Computed values

BaCaCdP$_2$ (Cmc2$_1$) | DFT-r2SCAN | volume of the unit cell (Z = 4) 532.6 Å³
Sr$_2$TiMnSe$_6$ (Fm-3m) | DFT (LDA) | volume of the unit cell 908.6 Å³ | number of formula units Z 4
MgLaNi$_2$Sb$_2$ (P-3m1) | PET-OMat-S (machine-learned potential) | unit cell volume 122.1 Å³ | number of atoms in the cell 6 | volume per atom 20.34 Å³
A15 Nb$_3$Pt (Pm-3n) | HSE12s | unit cell volume 136.4 Å³ | number of formula units Z 2
ZrGe (zirconium monogermanide) (P2$_1$3) | DFT-r2SCAN | cell volume 157.2 Å³ | number of formula units Z 4 | volume per atom 19.65 Å³
Ba$_2$Hg$_3$Sb$_2$ (C2/m) | r2SCAN+rVV10 | unit-cell volume (14 atoms) 439.6 Å³
PrNdH$_2$I$_4$ (P-6m2) | r2SCAN+rVV10 | volume of the conventional unit cell 229.9 Å³ | number of formula units Z 1
MnFePtNi9 (Amm2) | DFT-PBEsol | cell volume V 265.4 Å³ | number of atoms in the cell 24